- Mo3Co3Ru (R3m), at 8 GPa: GGA-PBEsol a 2.615 Å, c-axis lattice parameter 44.79 Å, ρ 10.63 g/cm^3, mean nearest-neighbour (NN) spacing 2.556 Å, average Ru-site bond length (12 nearest neighbors) 2.571 Å
- orthorhombic Au7Ag2In2 (Immm): r²SCAN a 3.981 Å, unit cell dimension b 8.200 Å, c-axis lattice parameter 12.80 Å, ρ 14.50 g/cm^3, mean nearest-neighbour (NN) spacing 2.845 Å
- Mg2PdSn2 (I41/amd): r²SCAN a 4.677 Å, c-axis lattice parameter 19.61 Å, ρ 6.076 g/cm^3, mean nearest-neighbour (NN) spacing 2.751 Å, shortest nearest-neighbor distance 2.736 Å
- RaSr3S4 (Cmmm), Y substituting for Sr (site 2 of 2), 8.33% Y: r²SCAN a 8.726 Å, unit cell dimension b 12.32 Å, c-axis lattice parameter 4.343 Å, average distance from the dopant site to its 6 nearest neighbors 2.880 Å, relative variation of the volume per atom -1.988 %
- orthorhombic Ba3PAs (Cmmm), Se substituting for As (SeAs) (4-fold site), 1 in 6: r²SCAN a 10.98 Å, unit cell dimension b 15.80 Å, c-axis lattice parameter 4.533 Å, relative variation of the volume per atom 0.755 %
- tetragonal TiRhPtZn (I-4m2): r²SCAN a 4.043 Å, c-axis lattice parameter 6.984 Å, ρ 11.96 g/cm^3, mean nearest-neighbour (NN) spacing 2.671 Å, shortest nearest-neighbor distance 2.671 Å
- monoclinic Ba5YC6 (C2/m): GGA-PBEsol a 6.774 Å, unit cell dimension b 12.04 Å, c-axis lattice parameter 6.975 Å, ρ 5.285 g/cm^3, mean nearest-neighbour (NN) spacing 2.577 Å, β (conventional cell) 110.6 degrees
- orthorhombic IrCo3 (Imm2), +1.6% biaxial strain in the (001) plane: GGA-PBEsol a 2.614 Å, unit cell dimension b 8.269 Å, c-axis lattice parameter 4.338 Å, ρ 13.07 g/cm^3, mean nearest-neighbour (NN) spacing 2.523 Å, shortest Co–neighbor distance in the first coordination shell 2.521 Å
- pyrochlore-type indium disilicate, Cd substituting for Si (CdSi), 1 in 8: HSE06 a 9.557 Å, average distance from the dopant site to its 6 nearest neighbors 2.124 Å, relative variation of the volume per atom 4.471 %
- monoclinic indium monosulfide (C2/m): r²SCAN+D3(BJ) a 6.717 Å, unit cell dimension b 3.878 Å, c-axis lattice parameter 8.443 Å, ρ 4.601 g/cm^3, mean nearest-neighbour (NN) spacing 2.522 Å, average distance between S and its 3 nearest neighbours 2.522 Å; vs experiment: InS (orthorhombic, Pnnm): density = 5.2 g/cm³ (298 K)
- tetragonal Mo2IrSi3 (P4/mmm), +2% biaxial strain in the (110) plane: r²SCAN a 2.997 Å, c-axis lattice parameter 9.195 Å, ρ 9.426 g/cm^3, mean nearest-neighbour (NN) spacing 2.565 Å, shortest Ir–neighbor distance in the first coordination shell 2.599 Å, longest Ir–neighbour distance in the first coordination sphere 2.671 Å